Calculated properties

We ran rev-vdW-DF2 on HfWS3Se (P3m1) and found that its cell volume V is 121.7 Å³ and its number of atoms in the cell is 6.
When LaMgCu2 (P63/mmc) is calculated with r2SCAN, the cell volume V (Z = 2) is 166.9 Å³.
When Bi2O3 (Fdd2, no. 43) is calculated with PBEsol, the unit-cell volume is 658.0 Å³, the number of formula units Z is 8 and the volume per atom is 16.45 Å³.
When Fe2Pd2Ni5 (C2/m, no. 12) is calculated with PBEsol, the cell volume V is 209.4 Å³, the number of formula units Z is 2 and the volume per atom is 11.63 Å³.
When Hf2AgCu (P4mm) is calculated with LDA, the unit cell volume is 68.10 Å³, the number of formula units Z is 1 and the volume per atom is 17.03 Å³.
We ran PET-OMat-S (machine-learned potential) on HfIr5Sn4 (P4/mmm, no. 123) and found that its cell volume V (Z = 1) is 176.6 Å³.
We ran r2SCAN on ZrTiN2 (P63/mmc, no. 194) and found that its cell volume V is 85.84 Å³ and its number of formula units Z is 2.
We ran r2SCAN+rVV10 on Ge3SeTe2 (P3m1) and found that its unit cell volume is 153.9 Å³, its number of formula units Z is 1 and its volume per atom is 25.65 Å³.
We ran PBEsol on LaSb2 (Cmce, no. 64) and found that its unit cell volume is 707.7 Å³ and its number of formula units Z is 8.
When Y2GaTe (Cmcm, no. 63) is calculated with PET-OMat-S (machine-learned potential), the cell volume V (16 atoms) is 425.7 Å³.
When BiCuSBr2 (Cmcm, no. 63) is calculated with optB86b-vdW, the unit cell volume is 472.0 Å³, the number of atoms in the cell is 20 and the volume per atom is 23.60 Å³.
When AgAl3 (Pmmm) is calculated with rev-vdW-DF2, the cell volume V is 66.79 Å³ and the number of formula units Z is 1.
We ran r2SCAN+rVV10 on ZnNbOCl4 (Cm, no. 8) and found that its unit cell volume is 605.4 Å³ and its number of formula units Z is 4.
When Cu2ZnSnS4 (P-42c, no. 112) is calculated with PBEsol, the unit cell volume is 311.1 Å³, the number of formula units Z is 2 and the volume per atom is 19.45 Å³.
When Cd2Sn2SeS2Te (P4mm, no. 99) is calculated with SevenNet-l3i5 (machine-learned potential), the unit cell volume is 209.5 Å³, the number of atoms in the cell is 8 and the volume per atom is 26.18 Å³.
When HfNbMoN3 (R3, no. 146) is calculated with r2SCAN, the unit cell volume (hexagonal axes) is 195.8 Å³ and the number of formula units Z is 3.
When ReGa3 (P42/mnm) is calculated with r2SCAN, the unit-cell volume (Z = 4) is 294.2 Å³ and the volume per atom is 18.39 Å³.
We ran MACE-MPA-0 (machine-learned potential) on layered LiCoO2 (R-3m) and found that its unit cell volume (hexagonal axes, Z = 3) is 102.0 Å³.
We ran r2SCAN on WNi2Si3 (Pmc21, no. 26) and found that its cell volume is 153.7 Å³ and its number of atoms in the cell is 12.
When β-Lu2Si2O7 is calculated with r2SCAN, the unit-cell volume (Z = 2) is 277.5 Å³ and the volume per atom is 12.61 Å³.
When PbVNAs (P3m1, no. 156) is calculated with rev-vdW-DF2, the volume of the conventional unit cell (4 atoms) is 75.01 Å³ and the volume per atom is 18.75 Å³.
When Hf4Ge6SbTe (Amm2, no. 38) is calculated with r2SCAN+rVV10, the unit cell volume (24 atoms) is 459.4 Å³.
We ran r2SCAN on LiAlVO4 (Imma, no. 74) and found that its cell volume V (28 atoms) is 266.8 Å³ and its volume per atom is 9.530 Å³.
We ran r2SCAN on SrNiPtZn2 (Cmcm, no. 63) and found that its conventional cell volume is 369.8 Å³ and its number of atoms in the cell is 20.